Computed values

crystal & symmetry & theory & states at the Fermi level [per eV per atom] \\
\hline
Zr$_{4}$Nb$_{2}$C$_{3}$Sb$_{3}$ & C2/c, no. 15 & DFT-r2SCAN & 0.48 \\
YMg$_{2}$Ag$_{3}$ & P4/mmm, no. 123 & DFT-r2SCAN & 0.42 \\
LaNiPdSb$_{2}$ & P4/nmm, no. 129 & DFT-r2SCAN & 0.34 \\
VMoB$_{3}$ & Cmcm, no. 63 & DFT-r2SCAN & 0.38 \\
Sr$_{2}$CaSn$_{5}$ & Cmcm, no. 63 & DFT-r2SCAN & 0.38 \\
Pd$_{2}$TeO$_{6}$ & P4$_{2}$/mnm, no. 136 & DFT-r2SCAN & 0.16 \\
NiV$_{2}$S$_{5}$ & Cmcm, no. 63 & r2SCAN+rVV10 & 0.15 \\
Au7Zn2Al2 & Imm2 & DFT-r2SCAN & 0.23 \\
TiFeZn & I4mm, no. 107 & DFT-r2SCAN & 0.68 \\
ordered TiSb$_{0.5}$P$_{0.5}$ & P6$_{3}$/mmc, no. 194 & DFT-r2SCAN & 0.35 \\
CaSc$_{2}$Ni$_{3}$ & P4/mmm, no. 123 & DFT-r2SCAN & 0.63 \\
VCrB2 & Amm2 & DFT-r2SCAN & 0.55 \\
Ba$_{2}$Mg$_{3}$Si$_{4}$ & C2/m, no. 12 & DFT-r2SCAN & 0.17 \\
Ho$_{3}$Co$_{2}$Ge$_{3}$ & Cmcm, no. 63 & DFT-r2SCAN & 0.32 \\
HfZn$_{2}$Ga$_{5}$ & C2/m, no. 12 & DFT-r2SCAN & 0.30 \\
SrAg2Al10 & Fmmm & DFT-r2SCAN & 0.34 \\
La$_{2}$PdAg & Amm2, no. 38 & DFT-r2SCAN & 0.98 \\
Co$_{7}$Pd & Fm$\bar{3}$m, no. 225 & DFT-r2SCAN & 0.78 \\
La$_{3}$Co$_{2}$Ga$_{2}$ & Immm, no. 71 & DFT-r2SCAN & 0.81 \\
MgIrSi$_{2}$ & Cmcm, no. 63 & DFT-r2SCAN & 0.26 \\
FeRhPtZn & F-43m & DFT-r2SCAN & 0.83 \\
Ca3Pd7In2 & R-3m & DFT-r2SCAN & 0.40 \\
TiIr4Zn3 & I4/mmm & DFT-r2SCAN & 0.33 \\
SrPtGa & P6$_{3}$/mmc, no. 194 & DFT-r2SCAN & 0.57 \\
MgPd$_{3}$Au & C2/c, no. 15 & DFT-r2SCAN & 0.35 \\
NbNi$_{3}$Zn$_{2}$ & P4/mmm, no. 123 & DFT-r2SCAN & 0.48 \\
LaSc$_{5}$In$_{4}$ & P4/mmm, no. 123 & DFT-r2SCAN & 0.48 \\
MgPt2Ag & P4/mmm & DFT-r2SCAN & 0.38 \\
MgZr$_{2}$Ru$_{5}$B$_{2}$ & P4/mbm, no. 127 & DFT-r2SCAN & 0.76 \\
ThPtGa & P-62m & DFT-r2SCAN & 0.35 \\
Sc$_{4}$ZrCo & C2/m, no. 12 & DFT-r2SCAN & 0.88 \\
Tb$_{3}$SiBr$_{3}$ & I4$_{1}$32, no. 214 & r2SCAN+rVV10 & 0.31 \\